DFT results

Compound & Space group & Method & Layer thickness between outermost nuclei [Å] \\
\hline
Ba$_6$AsN & C2/m, no. 12 & r2SCAN+rVV10 & 3.99 \\